DFT results

| Formula | Symmetry | Functional | Remark | Result |
|---|---|---|---|---|
| K3Pu3S8Te | R-3m, No. 166 | r2SCAN+rVV10 | - | unit cell volume (hexagonal axes) 1264 Å³; number of formula units Z 3 |
| AgH2KRb4Te2 | I4/mmm, No. 139 | DFT-LDA | - | unit cell volume 570.4 Å³; number of atoms in the cell 20 |
| AsLuScTe | R3m, No. 160 | HSE06 hybrid DFT | - | unit cell volume (hexagonal axes) 288.3 Å³; number of atoms in the cell 12 |
| C2TaV | P4/mmm, No. 123 | r2SCAN meta-GGA | - | unit cell volume (Z = 1) 40.67 Å³ |
| GeP4SiZn2 | I-4, No. 82 | revPBE | - | unit cell volume (16 atoms) 325.5 Å³ |
| Al5B2P7 | R3m, No. 160 | r2SCAN meta-GGA | - | unit cell volume (hexagonal axes) 756.7 Å³; number of atoms in the cell 42 |
| Cu5PdV2 | C222, No. 21 | r2SCAN meta-GGA | not the ground state | unit cell volume 204.1 Å³; number of formula units Z 2; volume per atom 12.76 Å³ |
| liberite (lithium beryllium silicate) | - | optB88-vdW | - | unit cell volume (Z = 2) 144.6 Å³ |